Simulation summary

We ran HSE06 on PrTbO₂Br₂ (space group P4mm) (remark: 4f levels left out) and found that its calculated least direct gap is 5.45 eV.